DFT results

Task: estimate the PBEsol result for triclinic ordered Ta0.75Nb0.25P2 (P1, no. 1).
Answer: enthalpy of mixing ΔH_mix from the C2/m end members NbP2 and TaP2 -0.455 meV per atom